| Formula | Symmetry | Method | Result |
|---|---|---|---|
| Ir3Sn2Pb | R32 | HSE06 | unit cell volume (hexagonal axes, 36 atoms) 709.1 Å³; volume per atom 19.70 Å³ |
| monoclinic CsMnCrI₆ (cesium manganese chromium iodide) | No. 5 | r2SCAN+U | unit cell volume (18 atoms) 744.3 Å³ |
| monoclinic ZnMnIn₄S₈ (zinc manganese indium sulfide) | No. 8 | r2SCAN+rVV10 | conventional cell volume 640.9 Å³; number of formula units Z 2; volume per atom 22.89 Å³ |
| monoclinic Y₃Ru₂Ge₄ (yttrium ruthenium germanide) | No. 12 | r2SCAN | cell volume V 355.7 Å³; number of formula units Z 2; volume per atom 19.76 Å³ |
| monoclinic RbTl₃Pa₂Se₆ (rubidium thallium protactinium selenide) | No. 12 | r2SCAN+rVV10 | unit cell volume 761.8 Å³; number of atoms in the cell 24 |
| orthorhombic HfWB₂ (hafnium tungsten boride) | No. 38 | PBEsol | unit cell volume 89.83 Å³; number of formula units Z 2; volume per atom 11.23 Å³ |
| orthorhombic FeB₂ (iron boride) | No. 59 | PBEsol | cell volume V (6 atoms) 45.27 Å³ |
| HfSiO4 | F-43m | AM05 | unit cell volume 555.2 Å³; number of formula units Z 4; volume per atom 23.13 Å³ |
| L12 Pd₃Fe | - | LDA | cell volume V (Z = 1) 54.28 Å³ |
| hexagonal intermetallic LaRhSn | No. 189 | r2SCAN | cell volume 207.3 Å³; number of formula units Z 3; volume per atom 23.03 Å³ |
| rhombohedral Pb₄CdS₅ (lead cadmium sulfide) | No. 166 | revPBE0 | conventional cell volume (hexagonal axes) 770.7 Å³; number of atoms in the cell 30 |
| orthorhombic intermetallic La₂Au₄ZnCd₃ | No. 21 | r2SCAN+D3(BJ)-ATM | volume of the unit cell 450.6 Å³; number of atoms in the cell 20 |